When Ge6 Rh4 Sr1 (space group P-6m2) (wavelength: 633, thickness: 10) is calculated with DFT (PBEsol), the chroma C* is 9, the solar absorptance of a flat surface is 41 %, the light transmittance τ_v of a layer of thickness 10 nm under daylight illumination is 31 %, the bandwidth of hyperbolic dispersion is 0.00 eV, the polarised reflectance contrast ΔR at 633 nm is 9 points and the average 400–700 nm optical absorption per particle volume for a small spherical nanoparticle in water is 16.0 μm² per μm³. When Ba1 Ga2 In2 (space group I4/mmm) (wavelength: 633, thickness: 10) is calculated with DFT (r2SCAN), the chroma C* is 5, the solar absorptance of a flat surface is 38 %, the light transmittance τ_v of a layer of thickness 10 nm under daylight illumination is 15 %, the bandwidth of hyperbolic dispersion is 0.00 eV and the polarised reflectance contrast ΔR at 633 nm is 1 points. We ran DFT (PBEsol) on MnP-type PdGe (wavelength: 633, thickness: 10) and found that its chroma C* is 2, its solar absorptance of a flat surface is 41 %, its light transmittance τ_v of a layer of thickness 10 nm under daylight illumination is 20 %, its bandwidth of hyperbolic dispersion is 0.00 eV, its polarised reflectance contrast ΔR at 633 nm is 6 points and its average 400–700 nm optical absorption per particle volume for a small spherical nanoparticle in water is 14.0 μm² per μm³. When O4 Ti1 W1 (space group C2/m) (wavelength: 633, thickness: 200) is calculated with DFT (PBEsol), the chroma C* is 11, the solar absorptance of a flat surface is 68 %, the light transmittance τ_v of a layer of thickness 200 nm under daylight illumination is 13 %, the bandwidth of hyperbolic dispersion is 0.19 eV and the polarised reflectance contrast ΔR at 633 nm is 8 points. When Ca1 Lu1 Pd2 (space group Fm-3m) (wavelength: 633, thickness: 10) is calculated with DFT (PBEsol), the chroma C* is 20, the solar absorptance of a flat surface is 34 %, the light transmittance τ_v of a layer of thickness 10 nm under daylight illumination is 52 %, the bandwidth of hyperbolic dispersion is 0.00 eV, the polarised reflectance contrast ΔR at 633 nm is 0 points and the average 400–700 nm optical absorption per particle volume for a small spherical nanoparticle in water is 36.2 μm² per μm³. We ran DFT (PBE) on In1 Sb1 Te1 (space group P3m1) (wavelength: 532, thickness: 10) and found that its chroma C* is 0.00, its solar absorptance of a flat surface is 17 %, its visible light transmittance of a 10 nm thick film is 22 % and its bandwidth of hyperbolic dispersion is 0.00 eV. When Ag1 Mg2 Sr1 (space group Cmcm) (wavelength: 300, thickness: 10) is calculated with DFT (PBE), the chroma C* is 5, the solar absorptance of a flat surface is 26 %, the visible light transmittance of a 10 nm thick film is 27 % and the bandwidth of hyperbolic dispersion is 0.00 eV. When RaAcAu3Pb (space group P3m1) (wavelength: 633, thickness: 10) is calculated with DFT (r2SCAN), the chroma C* is 7, the solar absorptance of a flat surface is 43 %, the visible light transmittance of a 10 nm thick film is 32 % and the bandwidth of hyperbolic dispersion is 0.00 eV.